{"formula": "fluoro-tremolite Ca₂Mg₅Si₈O₂₂F₂", "xc": "r2SCAN", "total magnetic moment per formula unit [μB]": 0.00}
{"formula": "RbBa₂Cr₂F₁₁", "sg": "I4/mmm", "xc": "r2SCAN+U", "net moment [μB/formula unit]": 0.00}
{"formula": "Ti2VIr", "sg": "Ama2", "xc": "r2SCAN", "magnetic moment per formula unit [μB]": 0.00}
{"formula": "In₂Ge₃Te₃O₁₈", "sg": "P3̄c1", "xc": "r2SCAN", "total magnetic moment [μB per formula unit]": 0.00}